Heusler TiNi2Sn by r2SCAN+rVV10 -> conventional cell volume 221.1 Å³, number of atoms in the cell 16
lanthanum oxide bromide (LaOBr) (P4/nmm, tetragonal) by rev-vdW-DF2 -> conventional cell volume (6 atoms) 127.2 Å³
Ba2 La1 O8 Ti3 (P4/mmm, tetragonal) by PBE -> conventional cell volume 190.6 Å³, number of formula units Z 1
ordered GaSb0.75As0.25 (I-42m, tetragonal) by r2SCANh -> conventional cell volume (16 atoms) 431.7 Å³
Cl1 Ga1 Se1 (Pnnm, orthorhombic) by HSE06+D3 -> conventional cell volume (Z = 4) 294.4 Å³
Ag2 Ba3 Ca1 Ir2 N2 (Fmmm, orthorhombic) by HSE06 -> conventional cell volume 962.3 Å³, number of formula units Z 4, volume per atom 24.06 Å³
Al4 In1 La2 Zn3 (P-4m2, tetragonal) by r2SCAN -> conventional cell volume (Z = 1) 207.5 Å³
O3 Pb1 Sb1 (Fm-3m, cubic) by PBEsol -> conventional cell volume 583.6 Å³, number of formula units Z 8
Co1 Ni1 Sb2 Y1 Zr1 (R3m, rhombohedral) by r2SCAN -> conventional cell volume (hexagonal axes) 356.6 Å³, number of atoms in the cell 18
ordered Mg0.5Hg0.5Te5 (C2/m, monoclinic) by PET-OMAD-S (machine-learned potential) -> conventional cell volume 747.9 Å³, number of atoms in the cell 24
Cd1 Ga1 Se2 Te2 Tl1 (C2, monoclinic) by MACE-MPA-0 (machine-learned potential) -> conventional cell volume (14 atoms) 464.1 Å³
Hf1 Se6 Sn1 W1 (P3m1, trigonal) by rev-vdW-DF2 -> conventional cell volume (9 atoms) 214.1 Å³
I8 Np1 Tl3 (C222, orthorhombic) by r2SCAN+U -> conventional cell volume (24 atoms) 1138 Å³
Hf4ZnN2 (P63/mmc) by r2SCAN -> conventional cell volume 216.9 Å³, number of atoms in the cell 14
Au2Ti7N6 (P-3m1) by r2SCAN -> conventional cell volume 165.9 Å³, number of atoms in the cell 15
Ga1 Mo2 Ti1 (P4/mmm, tetragonal) by r2SCAN-L -> conventional cell volume 61.74 Å³, number of formula units Z 1